Calculated properties

r2SCAN+rVV10 run on ScAs₃Se₆ (C2/c, no. 15) finished: ΔH_f = -0.6 eV atom⁻¹
r²SCAN run on WCuAgTe₄ (I222, no. 23) finished: ΔH_f = -0.1 eV atom⁻¹
MACE-MPA-0+D3(BJ) (machine-learned potential) run on SnCaKRbO₄ (P2/m, no. 10) finished: ΔH_f = -2.2 eV atom⁻¹
r²SCAN run on Sn₃Ti₅Hf (P6₃/mcm, no. 193) finished: ΔH_f = -0.4 eV atom⁻¹
r2SCAN+rVV10 run on C₁₆H₂₀BrN (P2₁, no. 4) finished: ΔH_f = -0.1 eV atom⁻¹
r2SCAN+rVV10 run on Ag₃PdBa₂Sb₄ (P4̄m2, no. 115) finished: ΔH_f = -0.6 eV atom⁻¹
r2SCAN+U+rVV10 run on FeScO2Br2 (Pmm2) finished: ΔH_f = -2.1 eV atom⁻¹
LDA run on Co₂Fe₇ (P3̄m1, no. 164) finished: ΔH_f = 0.0 eV atom⁻¹
r²SCAN run on Zn₈CuIr₂ (Immm, no. 71) finished: ΔH_f = -0.2 eV atom⁻¹
PBEsol run on CoOs₄Hf₅ (P4/mmm, no. 123) finished: ΔH_f = -0.6 eV atom⁻¹
r²SCAN run on GaLiSi₂O₆ clinopyroxene (C2/c, no. 15) finished: ΔH_f = -2.7 eV atom⁻¹
r²SCAN run on Li4ZnRuO6 (C2) finished: ΔH_f = -1.7 eV atom⁻¹
r2SCAN+SOC run on Al₅P₂AsSb₂ (I4̄m2, no. 119) finished: ΔH_f = -0.5 eV atom⁻¹
LDA run on SnNiAg₂ (P3m1, no. 156) finished: ΔH_f = 0.2 eV atom⁻¹
r²SCAN run on Cu₈Ge₂As (Immm, no. 71) finished: ΔH_f = 0.1 eV atom⁻¹
r2SCAN+rVV10 run on CuAlTe₁.₅S₀.₅ (I4̄2d, no. 122), randomly substituted solid solution finished: ΔH_f = -0.5 eV atom⁻¹